{"compound": "Ge(100) (Fd-3m)/ThOSe(001) (P4/nmm)", "method": "r2SCAN+rVV10", "ideal work of separation [J/m^2]": 0.913, "shortest interfacial contact distance [Å]": 3.10, "interface dipole (ID) [eV]": -0.440}
{"compound": "TaO(PO4)", "space_group": "Cc", "method": "r2SCAN shifted to the HSE06 gap", "optical absorption edge at 1 μm⁻¹ (direct transitions only) [eV]": 5.63, "calculated onset energy in excess of the band gap Eg [eV]": 0.32, "optical absorption edge at 10 μm⁻¹ (direct transitions only) [eV]": 5.78, "direct absorption coefficient at 589 nm [per μm]": 0.00, "ideal solar cell efficiency η (thickness L = 0.5 μm, direct absorption) [%]": 0.0}
{"compound": "C12H13N3O3", "space_group": "P-1", "method": "r2SCAN+rVV10 shifted to the HSE06 gap", "long-wavelength refractive index": 2.00, "high-frequency relative permittivity": 4.00, "refractive index at 589 nm": 2.43, "Δn(λ → ∞)": 0.899, "birefringence at 589 nm": 1.743, "optical absorption edge at 1 μm⁻¹ (direct transitions only) [eV]": 2.35}
{"compound": "HfN3Y2", "space_group": "R-3m, rhombohedral", "system": "dilute-limit O incorporation", "method": "r2SCAN", "ΔH_sol(O on N site) [eV]": -7.24, "N-site substitutional solution enthalpy of O at solute saturation [eV]": -0.65, "volume change per O atom substituting for N [Å³]": -2.2}
{"compound": "Sr5N2Se2", "space_group": "C2/m", "system": "at 300 K", "method": "r2SCAN+rVV10", "κL along a in a single 100 nm grain [W/m-K]": 1.4, "b-axis κph within one 100 nm crystallite [W/m-K]": 1.8, "c-axis lattice thermal conductivity of a single 100 nm grain [W/m-K]": 1.4}
{"compound": "Cl6CsIrNa", "space_group": "P312, trigonal", "method": "HSE06", "largest magnitude of the magnetisation integrated over one Ir-centred atomic sphere [μB]": 0.61}
{"compound": "Au8TiZn2", "space_group": "C2/m, monoclinic", "method": "HSE06", "largest magnitude of the magnetisation integrated over one Ti-centred atomic sphere [μB]": 0.92}
{"compound": "Hf2KN5Sc2", "space_group": "R-3m, rhombohedral", "method": "r2SCAN", "elastic shear modulus [GPa]": 106, "Young's modulus of elasticity [GPa]": 262}
{"compound": "BiLaTeY(11-20) surface", "space_group": "R3m, rhombohedral", "system": "slab thickness = 9.0 Å", "method": "PBEsol", "workfunction [eV]": 3.37}
{"compound": "F6MnSn", "space_group": "Fm-3m, cubic", "method": "r2SCAN+U", "remark": "has imaginary modes", "phonon ω_min (imaginary modes negative) [cm^-1]": -44, "phonon cut-off frequency ν_max [cm^-1]": 643, "frequency of the uppermost LO branch as q → 0 [cm^-1]": 639}
{"compound": "P63/mmc WS2(0001) on R-3 In6WO12(0001)", "method": "r2SCAN+rVV10 with HSE06 band edges", "barrier height for holes going from WS2 to In6WO12 [eV]": 2.41, "barrier height for electrons going from In6WO12 to WS2 [eV]": 0.19}
{"compound": "Ag5GaZn4", "space_group": "P4/mmm, tetragonal", "method": "r2SCAN", "plasma energy [eV]": 8.08, "square root of the mean-square Fermi velocity [×10⁵ m/s]": 13.4, "λ × ρ0 [×10⁻¹⁶ Ω m²]": 10.4, "minimum plasma frequency [eV]": 7.57, "maximum Drude plasma frequency [eV]": 8.32, "product of bulk resistivity and mean free path (ρ0λ) along the optimal axis [×10⁻¹⁶ Ω m²]": 9.81}
{"compound": "bixbyite In2O3", "system": "(Mg_In–V_In) defect complex", "method": "HSE06", "transition level ε(0/−) measured from the VBM [eV]": 1.60, "transition level ε(0/−) measured down from the CBM [eV]": 1.01, "transition level ε(−/3−) measured from the VBM [eV]": 2.55, "transition level ε(−/3−) measured down from the CBM [eV]": 0.05}
{"compound": "Cd4F6O", "space_group": "P42/nmc, tetragonal", "system": "Cl_F defect (site 1 of 2), 1/24 substitution", "method": "LDA", "remark": "doubtful: it includes the strain energy of another functional's geometry", "ΔE_sub [eV]": 2.54}
{"compound": "L12 Rh3Ta", "space_group": "Pm-3m, cubic", "system": "Sn_Rh defect, 1/24 substitution", "method": "HSE06", "electronic density of states near the Fermi level (within about 0.4 eV) [states/eV per atom]": 0.365}
{"compound": "Cu3Sb0.375As0.625S4", "space_group": "I-42m, tetragonal", "system": "random mixed crystal", "method": "HSE06", "calculated SOC-corrected band gap [eV]": 0.60, "calculated minimum direct band gap [eV]": 0.69, "calculated Eg bowing factor [eV]": 0.06}
{"compound": "Au4Ge3InLa2", "space_group": "P-4m2, tetragonal", "method": "r2SCAN", "stiffness matrix element C11 [GPa]": 137, "stiffness matrix element C12 [GPa]": 55.0, "stiffness matrix element C13 [GPa]": 86.5, "stiffness matrix element C33 [GPa]": 135, "stiffness matrix element C44 [GPa]": 38.7, "stiffness matrix element C66 [GPa]": 34.9}
{"compound": "La5Ru2Ag", "space_group": "I4/mcm", "method": "r2SCAN", "reflectivity at 450 nm [%]": 55, "reflectivity at 550 nm [%]": 59, "reflectivity at 633 nm [%]": 62, "reflectivity at 650 nm [%]": 62}
{"compound": "Ag3LaY", "space_group": "Cmcm, orthorhombic", "method": "r2SCAN", "average Bader charge of La [e]": 1.48, "average Bader charge of Y [e]": 1.57, "average Bader charge of Ag [e]": -1.01}
{"compound": "C14H9ClN2O2S", "space_group": "P-1, triclinic", "method": "r2SCAN+rVV10", "bulk/shear modulus ratio": 2.26, "longitudinal elastic wave velocity (vl) [km s⁻¹]": 3.56, "transverse speed of sound [km s⁻¹]": 1.88, "average sound speed v_avg [km s⁻¹]": 2.10, "Debye temperature (ΘD) [K]": 286, "minimum lattice thermal conductivity κ_min [W/m-K]": 0.85}
{"compound": "AlLa4", "space_group": "C2/m, monoclinic", "method": "r2SCAN", "magnetization M [μ_B/atom]": 0.14}
{"compound": "CsS2V", "space_group": "C2/c, monoclinic", "method": "PET-OMat-S (machine-learned potential)", "G_VRH [GPa]": 6.09, "Hill-averaged Young's modulus [GPa]": 16.15, "Poisson's ratio from the Hill-averaged bulk and shear moduli": 0.326, "vL (polycrystal) [km s⁻¹]": 2.695, "aggregate shear-wave velocity VS [km s⁻¹]": 1.369, "Debye characteristic temperature from elastic data [K]": 144.3}
{"compound": "AgSiP", "space_group": "R3m", "method": "r2SCAN", "remark": "signs depend on the cell's orientation", "nonlinear optical coefficient d33 [pm/V]": -28.1, "nonlinear optical coefficient d31 [pm/V]": -7.14, "nonlinear optical coefficient d22 [pm/V]": 6.60}
{"compound": "Co2Ir3Rh4", "space_group": "C2/m, monoclinic", "method": "r2SCAN", "density of states at the Fermi level [per eV per atom]": 0.98}